Computed values

| compound | symmetry | functional | result |
|---|---|---|---|
| hexagonal Ti-In-Al compound Ti3In3Al2 | P-62m, No. 189 | r2SCAN | field gradient Vzz (Ti) -5.95 ×10²¹ V/m²; field gradient's asymmetry (Ti) 0.31; quadrupole coupling size (Ti) 35.5 MHz; highest NQR line (Ti) 7.53 MHz; field gradient Vzz (In) -7.93 ×10²¹ V/m²; field gradient's asymmetry (In) 0.20 |
| monoclinic Y4SiAs2S | P2/m, No. 10 | r2SCAN | field gradient Vzz (Si) 0.76 ×10²¹ V/m²; field gradient's asymmetry (Si) 0.85; field gradient Vzz (S) -1.14 ×10²¹ V/m²; field gradient's asymmetry (S) 0.69; quadrupole coupling size (S) 1.91 MHz; highest NQR line (S) 1.03 MHz |
| orthorhombic iron vanadium oxide FeV16O41 | Pmm2, No. 25 | r²SCAN+U+rVV10 | field gradient Vzz (Fe) -15.2 ×10²¹ V/m²; field gradient's asymmetry (Fe) 0.30 |
| orthorhombic Y-Mn-Al compound YMn2Al10 | Cmcm, No. 63 | r2SCAN | field gradient Vzz (Y) 0.71 ×10²¹ V/m²; field gradient's asymmetry (Y) 0.69; field gradient Vzz (Mn) -1.14 ×10²¹ V/m²; field gradient's asymmetry (Mn) 0.78; quadrupole coupling size (Mn) 9.11 MHz; highest NQR line (Mn) 2.50 MHz |
| triclinic magnesium chromium vanadium oxide Mg2CrV3O11 | P-1, No. 2 | r²SCAN+U | field gradient Vzz (Cr) -2.52 ×10²¹ V/m²; field gradient's asymmetry (Cr) 0.26; quadrupole coupling size (Cr) 9.12 MHz; highest NQR line (Cr) 4.62 MHz |
| Eu3Ta2N6 | I4/mmm | r2SCAN | field gradient Vzz (Ta) 40.3 ×10²¹ V/m²; field gradient's asymmetry (Ta) 0.00; quadrupole coupling size (Ta) 3086 MHz; highest NQR line (Ta) 661 MHz |
| tetragonal Y-Cu-In compound Y5Cu2In | I4/mcm, No. 140 | r2SCAN | field gradient Vzz (Cu) -3.31 ×10²¹ V/m²; field gradient's asymmetry (Cu) 0.84; quadrupole coupling size (Cu) 17.6 MHz; highest NQR line (Cu) 9.77 MHz; field gradient Vzz (In) -4.87 ×10²¹ V/m²; field gradient's asymmetry (In) 0.00 |
| monoclinic Ba-Ag-Sn compound Ba3AgSn3 | C2/m, No. 12 | r2SCAN | field gradient Vzz (Ag) 13.7 ×10²¹ V/m²; field gradient's asymmetry (Ag) 0.12 |
| Sc6AlSb2 | P-62m | r2SCAN | field gradient Vzz (Al) -2.52 ×10²¹ V/m²; field gradient's asymmetry (Al) 0.00; quadrupole coupling size (Al) 8.95 MHz; highest NQR line (Al) 2.68 MHz; field gradient Vzz (Sb) 2.75 ×10²¹ V/m²; field gradient's asymmetry (Sb) 0.00 |
| monoclinic copper palladium telluride CuPdTe3 | P2_1/m, No. 11 | r²SCAN+rVV10 | field gradient Vzz (Cu) -1.55 ×10²¹ V/m²; field gradient's asymmetry (Cu) 0.68; quadrupole coupling size (Cu) 8.22 MHz; highest NQR line (Cu) 4.41 MHz; field gradient Vzz (Pd) -0.34 ×10²¹ V/m²; field gradient's asymmetry (Pd) 1 |
| AsIO5 | Cc | r2SCAN | field gradient Vzz (As) -1.91 ×10²¹ V/m²; field gradient's asymmetry (As) 0.24; quadrupole coupling size (As) 14.4 MHz; highest NQR line (As) 7.26 MHz; field gradient Vzz (I) -78.4 ×10²¹ V/m²; field gradient's asymmetry (I) 0.11 |
| hexagonal Zr-Co-Al compound Zr6CoAl2 | P-62m, No. 189 | r2SCAN | field gradient Vzz (Co) 9.26 ×10²¹ V/m²; field gradient's asymmetry (Co) 0.00; quadrupole coupling size (Co) 94.0 MHz; highest NQR line (Co) 20.1 MHz; field gradient Vzz (Al) 2.93 ×10²¹ V/m²; field gradient's asymmetry (Al) 0.00 |